| crystal | space group | system | method | calculated E_g [eV] | observed |
|---|---|---|---|---|---|
| orthorhombic copper(II) tantalate | Pmmm | - | r2SCAN+U | 1.67 | CuTa2O6 (phase not stated): band gap 2.4 eV (approximate) |
| NaAuF4 | P4/mmm | - | r2SCAN+rVV10 | 0.00 | - |
| scandium silver tin sulfide (ScAgSnS3) | Cmcm | - | DFT (PBEsol) | 0.65 | - |
| Al3In3P5Sb | P3m1 | (10-10) biaxial strain, ε = +1.5% | hybrid DFT (HSE06) | 0.00 | - |
| Ti3NbCu2Al6 | R3m | - | hybrid DFT (HSE06) | 0.00 | - |
| C16H16N2O3S | P-1 | - | r2SCAN+rVV10 | 2.60 | - |
| VZnGa2 | - | (100) film, about 9 Å thick, with Mo for the outermost V | hybrid DFT (HSE06) | 0.00 | - |
| SbGaO3 | P4mm | - | MS2 | 1.13 | - |
| zinc manganese fluoride (ZnMnF6) | R-3 | - | hybrid DFT (HSE06) | 4.82 | - |
| ordered K1.5Na0.5Te | Ibam | - | hybrid DFT (HSE06) | 2.78 | - |
| Rb2TiB2O6 | R-3m | - | hybrid DFT (HSE06) | 3.59 | - |
| CrVO4-type indium phosphate | - | - | B3LYP | 4.53 | band gap 4.5 eV (orthorhombic) |